DFT results

The point defect W_{Hf} in polar orthorhombic hafnia (Pca21) was studied in HSE (remark: some electrons of W_Hf(-6) may be the host's own; W_Hf(-6) may not be converged; the host may rearrange around W_Hf(-6)), where its metastable (6-/5-) level relative to the valence band maximum equals 5.78 eV and its metastable (6-/5-) level's depth below the conduction band minimum equals 0.31 eV.